Calculated properties

[r2SCAN] YScAuIn in F-43m, #216, Mössbauer hyperfine parameters of 197Au: Au quadrupole splitting = 0.00 mm/s
[r2SCAN] Pd12AuB4 in Im-3, 197Au Mössbauer spectrum: Au quadrupole splitting = 0.00 mm/s
[r2SCAN] AuAl7 in Fm-3m, #225, Mössbauer hyperfine parameters of 197Au: Au quadrupole splitting = 0.00 mm/s
[r2SCAN] LiMgAuSn in F-43m, #216, Mössbauer hyperfine parameters of 197Au: Au quadrupole splitting = 0.00 mm/s
[r2SCAN] MnCuAuGa in F-43m, #216, Mössbauer hyperfine parameters of 197Au: Au quadrupole splitting = 0.00 mm/s